AuGdSrSe3 (Cmcm, no. 63) / r²SCAN+rVV10 shifted to the HSE06 gap / theoretical onset above band gap: 0.20 eV / onset of direct absorption at 10 per μm: 2.91 eV / direct absorption at 589 nm: 0.69 per μm / efficiency of an ideal solar cell 0.5 μm thick by direct absorption: 18.5 %
MnY3Li3S8 (R-3m, no. 166) / r²SCAN shifted to the HSE06 gap / theoretical onset above band gap: 0.41 eV / onset of direct absorption at 10 per μm: 1.94 eV / direct absorption at 589 nm: 11 per μm / efficiency of an ideal solar cell 0.5 μm thick by direct absorption: 22.1 %
RuBaO4 (P21/c, no. 14) / r²SCAN shifted to the HSE06 gap / theoretical onset above band gap: 0.03 eV / onset of direct absorption at 10 per μm: 2.79 eV / direct absorption at 589 nm: 0.00 per μm / efficiency of an ideal solar cell 0.5 μm thick by direct absorption: 11.5 %
CaLuAgS3 (C2/m) / r²SCAN shifted to the HSE06 gap / theoretical onset above band gap: 1.02 eV / onset of direct absorption at 10 per μm: 3.71 eV / direct absorption at 589 nm: 0.10 per μm / efficiency of an ideal solar cell 0.5 μm thick by direct absorption: 8.7 %